Simulation summary

Formula; Space group; System; Theory; Remark; Result
Se10 Sn1 Zr4; #12; isolated sheet, 2 layers; r²SCAN+D3(BJ); -; valence band maximum below the vacuum level 6.07 eV
As3 Pt1 Te4 Y8; #166; -; r²SCAN+rVV10; -; "Y 4d projected DOS at the Fermi level (states/eV per Y atom) 0.62; Pt 5d projected DOS at the Fermi level (states/eV per Pt atom) 0.12; As 4s projected DOS at the Fermi level (states/eV per As atom) 0.003; As 4p projected DOS at the Fermi level (states/eV per As atom) 0.068; Te 5s projected DOS at the Fermi level (states/eV per Te atom) 0.004; Te 5p projected DOS at the Fermi level (states/eV per Te atom) 0.070"
Cs2AcLaSe4; P2/m; -; r2SCAN meta-GGA; -; "lowest zone-center optical phonon frequency (negative if imaginary) 42.27 cm-1; orientationally averaged electronic relative permittivity ε_r,∞ 4.613; direction-averaged n(0) 2.148"
Ag1 Cu1 In2 Se4; #121; -; DFT (PBEsol); -; "lowest zone-center optical phonon frequency (negative if imaginary) 38.87 cm-1; average κ_L at 300 K 2.696 W/(m K); lattice thermal conductivity κ_⊥ (normal to c) at 300 K 2.868 W/(m K); directionally averaged lattice thermal conductivity at 300 K without isotope scattering 2.710 W/(m K)"
Ca2 Nb1 O6 Sc1; #14; -; r2SCAN meta-GGA; -; "G-modulus 96 GPa; Young's modulus E 241 GPa"
4H-carborundum; #186; F(C)-Ti(Si) associate; r2SCAN meta-GGA; -; "(+3/+1) charge transition level above the VBM 0.63 eV; (+1/0) charge transition level above the VBM 1.62 eV; (0/−1) charge transition level above the VBM 2.19 eV"
Pd1 Sr1; #63; -; r2SCAN meta-GGA; -; "avg. on-site spring constant k of Sr 58 N/m; avg. on-site spring constant k of Pd 53 N/m"
As16 Cd7 Ru1; #23; -; HSE06 hybrid DFT; -; theoretical energy band gap 0.90 eV
(1 1 1)-oriented Al3 Cr4 Mg4 S16 Zn1 surface; #10; -; r2SCAN meta-GGA; -; surface energy per unit area 0.70 J m⁻²
Ge1 O4 Pt1; #12; -; r²SCAN+rVV10; -; "avg. on-site spring constant k of Pt 775 N/m; avg. on-site spring constant k of Ge 377 N/m; avg. on-site spring constant k of O 277 N/m"
Pd1 Pt1 Rh2; #99; -; r2SCAN meta-GGA; -; "ε_2 at 3 eV excluding the intraband (Drude) term 12; ε_2 at 5 eV excluding the intraband (Drude) term 4.0"
Ra2Cu2AmNbO8; P4/mmm; -; r²SCAN+U; -; "EFG V_zz (Nb) -8.23 ×10²¹ V/m²; quadrupole asymmetry parameter for niobium 0.00; magnitude of C_Q(Nb) 63.6 MHz; highest nuclear quadrupole resonance frequency of niobium 10.6 MHz"
Eu1 H3 Pd1; #221; -; r2SCAN meta-GGA; -; net spin moment 1.39 μ_B/atom
(0 0 1)-oriented ThCr2Si2-type SrPd2Sb2 surface; -; top layer half a plane of Sr, then Sb; r2SCAN meta-GGA; -; outward relaxation of surface Sr atoms relative to the slab center -0.49 Å
ordered inverse spinel dimagnesium titanate; -; p-type carriers; r²SCAN + SOC; The holes are so heavy that they may hop rather than move in bands, which the calculation assumes; "S at carrier concentration 1e+18 cm⁻³ and T = 600 K 838 μV/K; S at carrier concentration 1e+19 cm⁻³ and T = 600 K 639 μV/K; S at carrier concentration 1e+20 cm⁻³ and T = 600 K 441 μV/K; S at carrier concentration 1e+21 cm⁻³ and T = 600 K 244 μV/K"
Sn1 Sr2; #62; -; r²SCAN + SOC; The undoped crystal's own electrons and holes change the coefficient by 10 μV/K or more up to 10¹⁸ per cm³ at 600 K and up to 10¹⁹ at 900 K, and the second set's often at heavier doping and lower temperature too. Those values, of which some even have their sign reversed, hang on the gap, and on giving electrons and holes the same relaxation time. r2SCAN usually makes a gap too narrow. HSE06 gives these bands a gap of 0.57 eV; "Seebeck coefficient α at 300 K without doping -281 μV/K; Seebeck coefficient α at 600 K without doping -231 μV/K; Seebeck coefficient α at 900 K without doping -229 μV/K"